[r2SCAN+rVV10] USn2Cl8 [C2/m]: magnetic moment = 0.00 μB per formula unit
[r2SCAN] calcite-type BGaO3: magnetic moment = 0.00 μB/formula unit
[r2SCAN+rVV10] monoclinic Au3RhSb2 [P2/m]: magnetic moment per formula unit = 0.00 μB
[PBEsol+SOC] cubic F6HgIn2Mn [Fm-3m] (remark: another spin order may be lower): magnetic moment = 3.00 μB per formula unit
[r2SCAN+rVV10] orthorhombic Cl3Cs2ISr [Pbcm]: net moment = 0.00 μB/formula unit
[r2SCAN] orthorhombic BW3 [Cmcm]: total magnetic moment = 0.00 μB/formula unit
[r2SCAN] cubic InNY3 [Pm-3m]: total spin moment = 0.00 μB/formula unit
[r2SCAN] orthorhombic Hf3O7Sn [Pca2_1]: total magnetic moment = 0.00 μB/formula unit
[PBE] hexagonal Ba3IrN3 [P6_3/m]: total spin moment = 0.00 μB per formula unit
[r2SCAN] tetragonal F6LiVZn [P4_2nm] (remark: another spin order may be lower): magnetic moment = 2.00 μB/formula unit
[r2SCAN] orthorhombic Co5Fe4Ge3 [Pmmm]: net moment per formula unit = 17.31 μB
[PBE] orthorhombic CoMnNiPt [Pmmm] (remark: another spin order may be lower): net moment per formula unit = 5.68 μB